Calculated properties

LaYNi4Sn2 intermetallic [P-6m2] was studied in r2SCAN, where its EFG V_zz (La) equals -9.14 ×10²¹ V/m², its asymmetry parameter of the electric field gradient at La equals 0.00, its La quadrupolar coupling constant C_Q (absolute value) equals 45.5 MHz, its highest-frequency La NQR line equals 9.76 MHz, its EFG V_zz (Y) equals -4.68 ×10²¹ V/m² and its asymmetry parameter of the electric field gradient at Y equals 0.00.
scandium iridium zinc germanide (Sc3IrZn3Ge2) [P-62m] was studied in PBEsol+SOC, where its resistivity temperature coefficient α at 300 K equals 0.36 % per K, its specific electrical resistance at 77 K equals 8.4 uOhm cm, its electrical resistivity ρ at 300 K of a 8 nm wire oriented along the most favourable of the three axes equals 73 uOhm cm, its current-weighted electron mean free path at 300 K equals 4.9 nm, its τ_Drude (300 K) equals 10 fs and its Wiedemann–Franz estimate of κ_e at T = 300 K equals 14 W/mK.
Nb4Co3Ir [I4/mmm] (-3% uniaxial strain along [110]) was studied in r2SCAN, where its lowest q = 0 optical phonon frequency ν_opt (minus sign if imaginary) equals 50.32 cm-1.
Within dielectric-dependent PBE0, amorphous Tb0.9Ta0.1O1.37N0.15 on GaN (remark: a learned potential made the glass; 4f levels left out) is found to have a calculated energy gap of the insulator of 4.676 eV.
K2Na2SSe [P4mm] was studied in PET-OMat-S (machine-learned potential), where its lowest q = 0 optical phonon frequency ν_opt (minus sign if imaginary) equals 74.50 cm-1.
Within r2SCAN, samarium platinum germanide (Sm2Pt3Ge5) [Ibam] is found to have a bare intraband plasma frequency ħω_p of 3.07 eV, a lowest of the three principal unscreened plasma energies of 2.23 eV, a ħω of the lowest plasmon of 16.46 eV, a fraction of incident sunlight absorbed by an opaque specimen of 44 %, a T_lum (film thickness 10 nm) of 25 % and a width of the hyperbolic frequency range of 0.00 eV.
Within r2SCAN, full-Heusler Ru2ZrSn (at a temperature of 300 K) is found to have a lattice thermal conductivity of 27 W/mK, a lattice thermal conductivity κ_l in the absence of isotopic disorder of 37 W/mK, a polycrystalline lattice thermal conductivity (100 nm grain size) of 18 W/mK, a lattice thermal diffusivity α_L of 12 mm²/s, a constant-volume heat capacity of 2.34 MJ/(m³ K) and a heat-capacity-weighted anharmonic linewidth-to-frequency ratio in percent of 0.22.
Within r2SCAN, Mg3Pt2CuGa3 intermetallic [P-62m] is found to have a formation enthalpy of -0.54 eV/atom.